DFT results

With r²SCAN+rVV10, we obtain for CaMgLaAg in F-43m a volume of the conventional unit cell of 450.2 Å³ and a number of formula units Z of 4.

Calculations on rhombohedral CsScS2 in R-3m with DFT (PBE) yield a volume of the conventional unit cell (hexagonal axes, Z = 3) of 314.3 Å³.

Calculations on trigonal CdZn2O3 in P3m1 with PET-OMat-S (machine-learned potential) yield a volume of the conventional unit cell of 82.87 Å³ and a number of atoms in the cell of 6.

With DFT (r2SCAN), we obtain for orthorhombic Ni3AuCu2Bi2 in Amm2 a volume of the conventional unit cell of 253.8 Å³, a number of formula units Z of 2 and a volume per atom of 15.86 Å³.

With hybrid DFT (HSE06), we obtain for CaNiZnAl2 in I4mm a volume of the conventional unit cell (Z = 2) of 182.7 Å³.

With DFT (r2SCAN), we obtain for orthorhombic Fe3RuGa12 in Amm2 a volume of the conventional unit cell (32 atoms) of 513.2 Å³.

With hybrid DFT (HSE06), we obtain for orthorhombic RuC2 in Pmmn a volume of the conventional unit cell of 52.18 Å³ and a number of atoms in the cell of 6.

With r²SCAN+rVV10, we obtain for trigonal CaLa3CI3 in P-31m a volume of the conventional unit cell of 502.9 Å³, a number of formula units Z of 2 and a volume per atom of 31.43 Å³.